| Compound | Symmetry | Case | Method | Remark | min. E_g^dir (G0W0, r2SCAN start) [eV] | ΔE_g (direct minus fundamental, G0W0 from r²SCAN) [eV] |
|---|---|---|---|---|---|---|
| NdNaO₂ | I4₁/amd | start: r²SCAN | G0W0 from r²SCAN | 4f levels left out | 5.65 | 0.04 |